We ran PBEsol against the same mixture relaxed again on HfTaAs [Pnma] (compare: mixture) and found that its PBEsol decomposition energy ΔE_decomp (compound minus competing-phase mixture) is -68 meV atom⁻¹.